According to DFT (r2SCAN), Ag2BaGe2 (I4/mmm) has a Ge quadrupolar coupling constant CQ (absolute value) of 19.7 MHz and a highest NQR transition frequency for Ge of 3.29 MHz.
At the r²SCAN+rVV10 level, BaBr8Ca2Ge (P2/m) shows a Ca quadrupolar coupling constant CQ (absolute value) of 0.762 MHz, a highest NQR transition frequency for Ca of 0.158 MHz, a main component Vzz of the EFG tensor at Ge of 2.54 ×10²¹ V/m², an asymmetry parameter η of the Ge EFG tensor of 0.27, a Ge quadrupolar coupling constant CQ (absolute value) of 12.0 MHz and a highest NQR transition frequency for Ge of 2.00 MHz.
At the DFT (r2SCAN) level, TmVO4 (thulium vanadate) (I41/amd) shows an O quadrupolar coupling constant CQ (absolute value) of 1.20 MHz and a highest NQR transition frequency for O of 0.329 MHz.
According to r²SCAN+rVV10, Cl6NaSrY (P-31c) has a Sr quadrupolar coupling constant CQ (absolute value) of 21.9 MHz, a highest NQR transition frequency for Sr of 3.65 MHz, a main component Vzz of the EFG tensor at Y of 1.40 ×10²¹ V/m², an asymmetry parameter η of the Y EFG tensor of 0.00, a main component Vzz of the EFG tensor at Cl of -4.32 ×10²¹ V/m² and an asymmetry parameter η of the Cl EFG tensor of 0.69.
At the DFT (r2SCAN) level, CoLuScSi2 (C2/m) shows a Sc quadrupolar coupling constant CQ (absolute value) of 2.81 MHz, a highest NQR transition frequency for Sc of 0.583 MHz, a main component Vzz of the EFG tensor at Co of 4.06 ×10²¹ V/m², an asymmetry parameter η of the Co EFG tensor of 0.77, a Co quadrupolar coupling constant CQ (absolute value) of 41.3 MHz and a highest NQR transition frequency for Co of 8.28 MHz.
According to DFT (r2SCAN), BaCa4Cu2N4 (P4/ncc) has a Ca quadrupolar coupling constant CQ (absolute value) of 4.68 MHz, a highest NQR transition frequency for Ca of 0.990 MHz, a main component Vzz of the EFG tensor at Cu of -13.6 ×10²¹ V/m², an asymmetry parameter η of the Cu EFG tensor of 0.17, a Cu quadrupolar coupling constant CQ (absolute value) of 72.5 MHz and a highest NQR transition frequency for Cu of 36.4 MHz.
According to DFT (r2SCAN), Pd2Y4Zn (R-3m) has a Zn quadrupolar coupling constant CQ (absolute value) of 0.842 MHz and a highest NQR transition frequency for Zn of 0.253 MHz.
At the DFT (r2SCAN) level, ordered CaPt3As0.5P0.5 (Pmmn) shows an As quadrupolar coupling constant CQ (absolute value) of 28.7 MHz, a highest NQR transition frequency for As of 15.4 MHz, a main component Vzz of the EFG tensor at P of -0.80 ×10²¹ V/m² and an asymmetry parameter η of the P EFG tensor of 0.78.
According to r²SCAN+U, CsF6Mo (Immm) has a Mo quadrupolar coupling constant CQ (absolute value) of 9.30 MHz and a highest NQR transition frequency for Mo of 2.79 MHz.
At the r²SCAN+rVV10 level, VSbF10 (P-1) shows a Sb quadrupolar coupling constant CQ (absolute value) of 106 MHz and a highest NQR transition frequency for Sb of 29.7 MHz.
According to DFT (r2SCAN), K2O8RbScV2 (P-3m1) has a K quadrupolar coupling constant CQ (absolute value) of 0.138 MHz, a highest NQR transition frequency for K of 0.069 MHz, a main component Vzz of the EFG tensor at Sc of -0.31 ×10²¹ V/m², an asymmetry parameter η of the Sc EFG tensor of 0.00, a Sc quadrupolar coupling constant CQ (absolute value) of 1.66 MHz and a highest NQR transition frequency for Sc of 0.356 MHz.
At the r²SCAN+U level, Pb5MnSb2O11 (Cmcm) shows a Sb quadrupolar coupling constant CQ (absolute value) of 37.6 MHz and a highest NQR transition frequency for Sb of 10.8 MHz.
According to DFT (r2SCAN), HfLi2MgS4 (I-4m2) has a Hf quadrupolar coupling constant CQ (absolute value) of 2088 MHz and a highest NQR transition frequency for Hf of 447 MHz.
At the DFT (r2SCAN) level, CuGe4Pt3Sr2 (P-4m2) shows a Cu quadrupolar coupling constant CQ (absolute value) of 6.50 MHz and a highest NQR transition frequency for Cu of 3.25 MHz.
According to r²SCAN+U, GdCrO3 (Pnma) has a Cr quadrupolar coupling constant CQ (absolute value) of 2.38 MHz and a highest NQR transition frequency for Cr of 1.35 MHz.
At the DFT (r2SCAN) level, LaZrNi2 (P4/mmm) shows a Zr quadrupolar coupling constant CQ (absolute value) of 36.5 MHz, a highest NQR transition frequency for Zr of 10.9 MHz, a main component Vzz of the EFG tensor at Ni of -3.73 ×10²¹ V/m², an asymmetry parameter η of the Ni EFG tensor of 0.00, a Ni quadrupolar coupling constant CQ (absolute value) of 14.6 MHz and a highest NQR transition frequency for Ni of 7.30 MHz.
At the r²SCAN+U level, Cr2O8RbSn (C2/m) shows a Cr quadrupolar coupling constant CQ (absolute value) of 17.3 MHz, a highest NQR transition frequency for Cr of 8.85 MHz, a main component Vzz of the EFG tensor at Sn of 1.40 ×10²¹ V/m² and an asymmetry parameter η of the Sn EFG tensor of 0.93.
According to r²SCAN+rVV10, Cs2CuPS4 (Fddd) has a S quadrupolar coupling constant CQ (absolute value) of 30.1 MHz and a highest NQR transition frequency for S of 15.2 MHz.
According to r²SCAN+U, CuO12Sr4W2Zn (P4/m) has a Cu quadrupolar coupling constant CQ (absolute value) of 135 MHz, a highest NQR transition frequency for Cu of 67.3 MHz, a main component Vzz of the EFG tensor at Zn of 6.05 ×10²¹ V/m², an asymmetry parameter η of the Zn EFG tensor of 0.00, a Zn quadrupolar coupling constant CQ (absolute value) of 17.8 MHz and a highest NQR transition frequency for Zn of 5.35 MHz.
According to DFT (r2SCAN), CoPtRuTa (Pmmm) has a Co quadrupolar coupling constant CQ (absolute value) of 30.4 MHz, a highest NQR transition frequency for Co of 5.98 MHz, a main component Vzz of the EFG tensor at Ru of 6.27 ×10²¹ V/m², an asymmetry parameter η of the Ru EFG tensor of 0.70, a Ru quadrupolar coupling constant CQ (absolute value) of 69.7 MHz and a highest NQR transition frequency for Ru of 19.4 MHz.
At the DFT (r2SCAN) level, As2GeRh3Sc3 (P-62m) shows an As quadrupolar coupling constant CQ (absolute value) of 71.0 MHz and a highest NQR transition frequency for As of 35.5 MHz.
According to r²SCAN+rVV10, Ba2BeP2 (Ibam) has a Be quadrupolar coupling constant CQ (absolute value) of 0.0067 MHz, a highest NQR transition frequency for Be of 0.0034 MHz, a main component Vzz of the EFG tensor at P of -1.91 ×10²¹ V/m² and an asymmetry parameter η of the P EFG tensor of 0.58.
According to DFT (r2SCAN), Al4CoGe2Sc2 (I4/mmm) has a Co quadrupolar coupling constant CQ (absolute value) of 32.7 MHz, a highest NQR transition frequency for Co of 7.01 MHz, a main component Vzz of the EFG tensor at Al of 3.84 ×10²¹ V/m², an asymmetry parameter η of the Al EFG tensor of 0.97, an Al quadrupolar coupling constant CQ (absolute value) of 13.6 MHz and a highest NQR transition frequency for Al of 3.62 MHz.
At the DFT (r2SCAN) level, BaInPd (Pbcm) shows a Pd quadrupolar coupling constant CQ (absolute value) of 159 MHz, a highest NQR transition frequency for Pd of 47.7 MHz, a main component Vzz of the EFG tensor at In of -6.75 ×10²¹ V/m², an asymmetry parameter η of the In EFG tensor of 0.78, an In quadrupolar coupling constant CQ (absolute value) of 126 MHz and a highest NQR transition frequency for In of 20.0 MHz.
According to DFT (r2SCAN), In2ScSr (Pmma) has a Sc quadrupolar coupling constant CQ (absolute value) of 13.9 MHz, a highest NQR transition frequency for Sc of 2.97 MHz, a main component Vzz of the EFG tensor at In of -4.40 ×10²¹ V/m², an asymmetry parameter η of the In EFG tensor of 0.20, an In quadrupolar coupling constant CQ (absolute value) of 82.2 MHz and a highest NQR transition frequency for In of 13.6 MHz.
At the DFT (r2SCAN) level, LaOBr (lanthanum oxybromide) (P4/nmm) shows an O quadrupolar coupling constant CQ (absolute value) of 0.107 MHz, a highest NQR transition frequency for O of 0.032 MHz, a main component Vzz of the EFG tensor at Br of -2.66 ×10²¹ V/m², an asymmetry parameter η of the Br EFG tensor of 0.00, a Br quadrupolar coupling constant CQ (absolute value) of 19.8 MHz and a highest NQR transition frequency for Br of 9.91 MHz.
According to DFT (r2SCAN), Ca2IrPtZn (Imm2) has a Zn quadrupolar coupling constant CQ (absolute value) of 29.6 MHz and a highest NQR transition frequency for Zn of 8.39 MHz.
At the DFT (r2SCAN) level, Al4CaNi (Cmcm) shows a Ni quadrupolar coupling constant CQ (absolute value) of 6.03 MHz and a highest NQR transition frequency for Ni of 3.39 MHz.
According to DFT (r2SCAN), PdPt4Zn2 (R-3m) has a Zn quadrupolar coupling constant CQ (absolute value) of 21.6 MHz and a highest NQR transition frequency for Zn of 6.49 MHz.
At the DFT (r2SCAN) level, Co3MgP4Ru3 (P-6m2) shows a Co quadrupolar coupling constant CQ (absolute value) of 34.6 MHz, a highest NQR transition frequency for Co of 7.10 MHz, a main component Vzz of the EFG tensor at Ru of 7.06 ×10²¹ V/m², an asymmetry parameter η of the Ru EFG tensor of 0.61, a Ru quadrupolar coupling constant CQ (absolute value) of 78.5 MHz and a highest NQR transition frequency for Ru of 22.1 MHz.
According to r²SCAN+rVV10, Cl5NbORb2 (I4mm) has a Nb quadrupolar coupling constant CQ (absolute value) of 107 MHz, a highest NQR transition frequency for Nb of 17.9 MHz, a main component Vzz of the EFG tensor at O of -5.84 ×10²¹ V/m², an asymmetry parameter η of the O EFG tensor of 0.00, an O quadrupolar coupling constant CQ (absolute value) of 3.61 MHz and a highest NQR transition frequency for O of 1.08 MHz.
At the r²SCAN+rVV10 level, GaInTe3 (P21/c) shows a Ga quadrupolar coupling constant CQ (absolute value) of 10.9 MHz and a highest NQR transition frequency for Ga of 5.67 MHz.